Computed values

At the r2SCAN level, Zn₂GdNdAs₂O₂ (P4mm, No. 99) shows a M_tot (excl. Nd 4f) of 0.00 μB per formula unit.